compound  space group  method  remark  result
K3MoO5  R-3m  DFT (r2SCAN)  -  unit cell volume (hexagonal axes, Z = 6) 1103 Å³
SrGe2Br6  C2/m  r2SCAN+rVV10  -  unit cell volume (18 atoms) 570.6 Å³
In4AgBa  Cmcm  DFT (r2SCAN)  -  unit cell volume (Z = 4) 653.8 Å³
NiNTe  Immm  r2SCAN+rVV10  -  unit cell volume 251.2 Å³; number of atoms in the cell 12
PdAgNiSn2  P3m1  DFT (r2SCAN)  -  unit cell volume 91.64 Å³; number of formula units Z 1
Pb4Nb2C3Ge3  P3m1  DFT (PBE)  -  unit cell volume 270.0 Å³; number of formula units Z 1
Ta2LiNaO6  R3  MACE-MPA-0 (machine-learned potential)  -  unit cell volume (hexagonal axes) 351.5 Å³; number of formula units Z 3
MgAg2SiSe4  I-4  DFT (r2SCAN)  -  unit cell volume 401.1 Å³; number of formula units Z 2; volume per atom 25.07 Å³
La2PbI8  C2/m  r2SCAN+rVV10  -  unit cell volume (Z = 2) 907.5 Å³; volume per atom 41.25 Å³
CuSiAsTe  R3m  SevenNet-0 (machine-learned potential)  -  unit cell volume (hexagonal axes) 285.1 Å³; number of formula units Z 3
H2TeAsF5  P2_1  DFT (LDA)  doubtful: the cells may differ in a second way, such as a distortion that only some of them made, so their differences needn't come from the stated change  unit cell volume 246.8 Å³; number of atoms in the cell 18
Sc2Pt2In  Immm  DFT (r2SCAN)  -  unit cell volume 193.0 Å³; number of formula units Z 2
Pb2Al2PdNi  P-4m2  DFT (r2SCAN)  -  unit cell volume (Z = 1) 118.9 Å³
Ca3BN3  P4/mmm  DFT (r2SCAN)  -  unit cell volume 102.0 Å³; number of atoms in the cell 7; volume per atom 14.58 Å³
SnZr2Sb3  P-4m2  DFT (r2SCAN)  -  unit cell volume 145.3 Å³; number of formula units Z 1; volume per atom 24.22 Å³
MoSr2BaSe6  I4/mcm  DFT (r2SCAN)  -  unit cell volume (Z = 4) 1180 Å³
C15b Ni5Hf  -  HSE12s  doubtful  unit cell volume 304.6 Å³; number of formula units Z 4
RbFeMoF6  I-4m2  r2SCAN+U  -  unit cell volume 285.7 Å³; number of atoms in the cell 18; volume per atom 15.87 Å³
Ni6SiC2F6  P-31m  rev-vdW-DF2  -  unit cell volume (15 atoms) 159.5 Å³; volume per atom 10.64 Å³
AuNi2Zn9  P4/mmm  DFT (PBEsol)  doubtful  unit cell volume 158.4 Å³; number of atoms in the cell 12
UCr2O6  P-31m  r2SCAN+rVV10  -  unit cell volume 99.09 Å³; number of formula units Z 1
NiCoPt2O6  Cmmm  r2SCAN+U  -  unit cell volume 211.6 Å³; number of formula units Z 2
C3Si2  Imm2  hybrid DFT (HSE06)  -  unit cell volume (Z = 4) 188.4 Å³
NaAu4Sb2  R-3m  DFT (r2SCAN)  -  unit cell volume (hexagonal axes, 21 atoms) 479.4 Å³
PtTiTe4  P-3m1  rVV10  -  unit cell volume (Z = 1) 166.7 Å³
PbBa3O4  C2/m  DFT (r2SCAN)  -  unit cell volume 665.9 Å³; number of formula units Z 4; volume per atom 20.81 Å³
NiLaCa2Sr  P4/mmm  DFT (LDA)  -  unit cell volume 164.9 Å³; number of formula units Z 1
MoCrTaC3  P3m1  DFT (r2SCAN)  -  unit cell volume 61.28 Å³; number of formula units Z 1; volume per atom 10.21 Å³
PNS2  C222_1  r2SCAN+rVV10  -  unit cell volume (Z = 4) 301.6 Å³; volume per atom 18.85 Å³
Hg3SeS2  Cc  r2SCAN+rVV10  -  unit cell volume (Z = 4) 640.3 Å³; volume per atom 26.68 Å³
InLa2Te  Cmcm  r2SCAN+rVV10  -  unit cell volume (Z = 4) 533.3 Å³
W2NbTa  F-43m  SevenNet-0 (machine-learned potential)  -  unit cell volume 272.9 Å³; number of atoms in the cell 16